Formula	Space group	Functional	Result
Au8GaGe2	P2/m	r2SCAN meta-GGA	distance between the nearest gold and germanium atoms 2.53 Å; distance between the nearest gold and gallium atoms 2.65 Å
Li6ReO6	P-1	r2SCAN meta-GGA	distance between the nearest rhenium and oxygen atoms 1.87 Å; distance between the nearest lithium and oxygen atoms 1.90 Å
FrMnBr3	P63/mmc	r2SCAN+U+rVV10	distance between the nearest manganese and bromine atoms 2.69 Å; distance between the nearest francium and bromine atoms 3.82 Å
Ho4RuBr5	P4_2/nnm	r2SCAN+rVV10	distance between the nearest holmium and ruthenium atoms 2.64 Å; distance between the nearest holmium and bromine atoms 2.87 Å
CsEuZnO3	Cmcm	r2SCAN meta-GGA	distance between the nearest zinc and oxygen atoms 1.91 Å; distance between the nearest europium and oxygen atoms 2.33 Å; distance between the nearest cesium and oxygen atoms 3.16 Å
potassium tetrafluorobromate	I4/mcm	r2SCAN meta-GGA	distance between the nearest bromine and fluorine atoms 1.92 Å; distance between the nearest potassium and fluorine atoms 2.73 Å
MgPtTaO6	P4_2nm	r2SCAN meta-GGA	distance between the nearest platinum and oxygen atoms 1.96 Å; distance between the nearest tantalum and oxygen atoms 1.96 Å; distance between the nearest magnesium and oxygen atoms 2.05 Å
Sc11Ru4Sn9	Cmmm	r2SCAN meta-GGA	distance between the nearest scandium and ruthenium atoms 2.62 Å; distance between the nearest ruthenium and tin atoms 2.80 Å; distance between the nearest scandium and tin atoms 2.98 Å
RbTlCaCl6	P312	r2SCAN+rVV10	distance between the nearest thallium and chlorine atoms 2.61 Å; distance between the nearest calcium and chlorine atoms 2.73 Å; distance between the nearest rubidium and chlorine atoms 3.24 Å
Rb2PbTe2	P2_1/c	r2SCAN+rVV10	distance between the nearest lead and tellurium atoms 2.97 Å; distance between the nearest rubidium and tellurium atoms 3.66 Å
Mn12P7	P-6	r2SCAN meta-GGA	distance between the nearest manganese and phosphorus atoms 2.28 Å
PrMgNi4H4	Pmn2_1	r2SCAN meta-GGA	distance between the nearest nickel and hydrogen atoms 1.62 Å; distance between the nearest magnesium and hydrogen atoms 2.17 Å; distance between the nearest praseodymium and hydrogen atoms 2.39 Å
C7H7Cl2NO2S	P-1	r2SCAN+rVV10	distance between the nearest hydrogen and nitrogen atoms 1.02 Å; distance between the nearest carbon and hydrogen atoms 1.08 Å; nearest-neighbour spacing d(C–C) 1.38 Å; distance between the nearest oxygen and sulfur atoms 1.44 Å; distance between the nearest carbon and chlorine atoms 1.73 Å
Sc11Pt4Al9	Cmmm	r2SCAN meta-GGA	distance between the nearest scandium and platinum atoms 2.65 Å; nearest-neighbour spacing d(Al–Al) 2.77 Å; distance between the nearest platinum and aluminum atoms 2.77 Å; distance between the nearest scandium and aluminum atoms 2.93 Å
Li8Mn4O11	P1	r2SCAN+U	distance between the nearest manganese and oxygen atoms 1.87 Å; distance between the nearest lithium and oxygen atoms 1.90 Å
Ce2PdCuSb4	P-4m2	r2SCAN+rVV10	distance between the nearest copper and antimony atoms 2.68 Å; distance between the nearest palladium and antimony atoms 2.68 Å; nearest-neighbour spacing d(Sb–Sb) 3.09 Å; distance between the nearest cerium and antimony atoms 3.23 Å